Within DFT-r2SCAN, Be3Zn3Se4S2 [Cm, #8] is found to have a ΔEf of -0.95 eV atom⁻¹.
Within revTPSS, HfCs2F6 [P-3m1, #164] is found to have a ΔEf of -3.41 eV atom⁻¹.
Within r²SCAN+rVV10, HfTi2S6 [P-31m] is found to have a ΔEf of -1.60 eV atom⁻¹.
Within r²SCAN+U, YCuO3 [Pnma] is found to have a ΔEf of -2.29 eV atom⁻¹.
Within rMS-RPBEl, YPt2Pb [P63/mmc] is found to have a ΔEf of -0.79 eV atom⁻¹.
Hg3BeS4 [P-43m, #215] was studied in DFT-HSE06 (remark: doubtful: it includes the strain energy of another functional's geometry), where its ΔEf equals -0.40 eV atom⁻¹.
Within DFT-r2SCAN, CoFeMn2P2 [Pmc21, #26] is found to have a ΔEf of -0.58 eV atom⁻¹.
Within DFT-PBEsol, CoTiGe [Pnma, #62] is found to have a ΔEf of -0.69 eV atom⁻¹.
In2BaTe4 [I422, #97] was studied in r²SCAN+SOC, where its ΔEf equals -0.97 eV atom⁻¹.
ScGeO [P4/nmm] was studied in MACE-MPA-0 (machine-learned potential), where its ΔEf equals -2.16 eV atom⁻¹.
Pt2Sc3 [P-3m1, #164] was studied in DFT-r2SCAN, where its ΔEf equals -1.16 eV atom⁻¹.
Within r²SCAN+rVV10, In2CuAsTe2 [I-4m2, #119] is found to have a ΔEf of -0.34 eV atom⁻¹.
Within DFT-r2SCAN, Ca3ZnZr2Ti2O12 [P42/n] is found to have a ΔEf of -3.29 eV atom⁻¹.
Within rev-vdW-DF2, Sn3VSe8 [P-3m1, #164] is found to have a ΔEf of -0.38 eV atom⁻¹.
Within BEEF-vdW, Ag2Al [Cm] is found to have a ΔEf of -0.02 eV atom⁻¹.
Within r²SCAN+U, Cu3BaSi4O12 [C2/m, #12] is found to have a ΔEf of -2.37 eV atom⁻¹.
Within DFT-PBEsol, SnPb4Se3Te2 [R3m, #160] is found to have a ΔEf of -0.44 eV atom⁻¹.
Ta4Na2O11 [R-3c, #167] was studied in r²SCAN, corrected for spin-orbit coupling, where its ΔEf equals -2.99 eV atom⁻¹.
TiZrF6 [Fm-3m, #225] was studied in r²SCAN+U, where its ΔEf equals -3.77 eV atom⁻¹.
Within PET-OMat-S (machine-learned potential), Ir2Ti2ZrHf [Imm2, #44] ((1+1) SL) is found to have a ΔEf of -0.77 eV atom⁻¹.
Within r²SCAN+rVV10, NbAlInTe5 [P-1, #2] is found to have a ΔEf of -0.46 eV atom⁻¹.
In2MgCa [P4/mmm, #123] was studied in DFT-r2SCAN, where its ΔEf equals -0.39 eV atom⁻¹.
Within r²SCAN+rVV10, MoBi2O5 [Cmmm, #65] is found to have a ΔEf of -1.50 eV atom⁻¹.
Zn3CuS4 [P-43m] was studied in PET-OMAD-S (machine-learned potential), where its ΔEf equals -0.62 eV atom⁻¹.
Sc2AsSe [P63/mmc, #194] was studied in DFT-r2SCAN, where its ΔEf equals -1.77 eV atom⁻¹.
Within DFT-r2SCAN, Pb3Ca5 [P63mc, #186] is found to have a ΔEf of -0.69 eV atom⁻¹.
Within DFT-r2SCAN, MgLiCsH4 [Cm, #8] is found to have a ΔEf of -0.34 eV atom⁻¹.
Within DFT-r2SCAN, Cr6NiRh5 [Immm] is found to have a ΔEf of -0.12 eV atom⁻¹.
Within BEEF-vdW, BaPtNiAl5 [Imm2] is found to have a ΔEf of -0.60 eV atom⁻¹.
C22H22Cl2S2 [P-1, #2] was studied in r²SCAN+rVV10, where its ΔEf equals -0.08 eV atom⁻¹.
Ba2GeP2 [P21/c, #14] was studied in DFT-r2SCAN, where its ΔEf equals -1.05 eV atom⁻¹.
Within DFT-r2SCAN, ZnRh [Pm-3m, #221] is found to have a ΔEf of -0.44 eV atom⁻¹.